Simulation summary

Task: estimate the r²SCAN+rVV10 result for C₉H₁₆B₉NO (#2).
Answer: K0 12 GPa

Task: estimate the CHGNet 0.3.0 (machine-learned potential) result for Y₂Pd₂In (#127).
Answer: K0 71 GPa

Q: What does DFT (r2SCAN) give for SnGe₄Si₂ (#2)?
A: The K0 is 72 GPa.

Task: estimate the DFT (r2SCAN) result for Ba2Pd6GaP (R-3m).
Answer: K0 92 GPa

Task: estimate the r²SCAN+rVV10 result for LaBiSe (#139).
Answer: K0 64 GPa

Task: estimate the r²SCAN+rVV10 result for Sr₂Zn₃Ge (#69).
Answer: K0 45 GPa

Q: What does DFT (r2SCAN) give for ZrGaAl2 (I4/mmm)?
A: The K0 is 111 GPa.

Q: What does DFT (r2SCAN) give for CaRh₄In₃ (#123)?
A: The K0 is 140 GPa.

Q: What does DFT (r2SCAN) give for Ruddlesden–Popper NaSmTiO₄ (#129)?
A: The K0 is 126 GPa.

Task: estimate the r²SCAN+U result for CoRhF6 (C2).
Answer: K0 70 GPa

Task: estimate the r²SCAN+rVV10 result for C18H22Br4Hg2S2 (P-1).
Answer: K0 14 GPa

Task: estimate the MACE-MPA-0 (machine-learned potential) result for VSiC₂ (#156).
Answer: K0 170 GPa

Q: What does DFT (PBEsol) give for LaSc₂Zn (#99)?
A: The K0 is 52 GPa.

Q: What does DFT (PBEsol) give for Na₃SbS₂Se₂ (#42)?
A: The K0 is 21 GPa.

Task: estimate the DFT (PBEsol) result for LiScSn₂O₆ (#146).
Answer: K0 142 GPa

Q: What does hybrid DFT (HSE06) give for SrAgGe₃ (#107)?
A: The K0 is 62 GPa.

Q: What does DFT (r2SCAN) give for SrCoAl (#129)?
A: The K0 is 37 GPa.

Q: What does SevenNet-l3i5 (machine-learned potential) give for TaNiPt (#12) (2:2 superlattice)?
A: The K0 is 217 GPa.

Task: estimate the DFT (r2SCAN) result for Be2Sn2As3P (C2).
Answer: K0 71 GPa

Experiment gives AgCl (Fm-3m) a bulk modulus of 43.4 GPa (295 K, from elastic constants).
Q: What does DFT (PBEsol) give for rock-salt AgCl?
A: The K0 is 57 GPa.

Q: What does DFT (r2SCAN) give for Mg₆Cd₂SeS₇ (#156)?
A: The K0 is 58 GPa.

Q: What does r²SCAN+rVV10 give for La₂SnO₅ (#15)?
A: The K0 is 65 GPa.

Task: estimate the DFT (r2SCAN) result for Mn3NiRh12 (P4/mmm).
Answer: K0 226 GPa

Task: estimate the r²SCAN+rVV10 result for ThIrSb (#216).
Answer: K0 133 GPa